Simulation summary

With r2SCAN+rVV10, we obtain for alpha-TiNBr (Pmmn) an energy above the hull (EAH) of 0.0 meV atom⁻¹, an atomization energy per atom of 5.37 eV/atom and a D$_{calc}$ of 4.30 g cm⁻³.

With r2SCAN, we obtain for BaAu3Sn4 (P4/mmm) (remark: metallic, and in good metals electrons carry most of the heat) a bulk modulus divided by modulus of rigidity of 3.67, a longitudinal speed of sound of 3.12 km s⁻¹, a transverse speed of sound of 1.40 km s⁻¹, an average speed of sound of 1.58 km s⁻¹, a T$_{Debye}$ of 159 K and a minimum lattice thermal conductivity κ$_{min}$ of 0.38 W/m·K.